Calculated properties

KCrVCl<sub>6</sub> [P-31c] | r2SCAN+U+rVV10 | Curie temperature 37 K | mean field temperature 98 K | Curie Weiss temperature 98 K | magnon bandwidth 33 meV | spin wave stiffness 12 meV Å² | exchange stiffness 0.13 pJ/m
monoclinic aluminum niobate [C2/m], O<sub>i</sub> center, in the growth regime where the defect forms most readily | r2SCAN with HSE06 band edges (remark: further charges may be stable) | formation energy with Fermi level at valence band top (charge +2) 0.00 eV | formation energy with Fermi level at valence band top (charge +1) 0.70 eV | formation energy with Fermi level at valence band top (charge 0) 2.60 eV | formation energy with Fermi level at valence band top (charge -1) 5.50 eV | formation energy with Fermi level at valence band top (charge -2) 8.38 eV
YNb<sub>3</sub>O<sub>6</sub> [P-62m], temperature: 300 | Boltzmann equation in r2SCAN | mean lattice thermal conductivity in r2SCAN at 300 K 32.6 W/(m K) | lattice thermal conductivity in its worst direction at 300 K by the Boltzmann equation in r2SCAN 16.17 W/(m K) | ratio of the best direction's lattice thermal conductivity to the worst's at 300 K by the Boltzmann equation in r2SCAN 2.53 | mean width of the phonons, as a share of their frequency, at 300 K by the Boltzmann equation in r2SCAN 0.41 % | share of the lattice thermal conductivity that is tunnelling between modes at 300 K by the Boltzmann equation in r2SCAN 0.53 %
Y3CrO6 [R-3] | r2SCAN+U | magnetisation 0.26 T
CsYbAlSe<sub>3</sub> [Cmcm] | r2SCAN+rVV10 | colour CIELAB (L*) 45 | colour CIELAB (a*) 1 | colour CIELAB (b*) -1 | colour CIELAB (C*) 2
ScTaC [Pmmn] | r2SCAN | interband ε2 (0.5 eV) 27 | interband ε2 (0.75 eV) 28 | interband ε2 (1 eV) 33 | interband ε2 (1.25 eV) 27 | interband ε2 (1.5 eV) 24 | interband ε2 (2 eV) 15
Bi6WO12 [R-3] | r2SCAN | formation energy -1.5 eV/atom
ordered Ga<sub>0.875</sub>Al<sub>0.125</sub>As [F-43m], Ga<sub>i</sub> center, in the growth regime where the defect forms most readily | r2SCAN with HSE06 band edges | formation energy with Fermi level in mid gap 2.60 eV